Crystal; Space group; System; Theory; Remark; top zone-centre optical mode [1/cm]
Nb4Mn; I4/m; +1% biaxial strain in the (001) plane; PET-MAD-S 1.6 (machine-learned potential); without LO-TO splitting; 241
rhombohedral As1 Ca1 S1 Y1; R3m; -; PET-OMAD-S (machine-learned potential); without LO-TO splitting; 240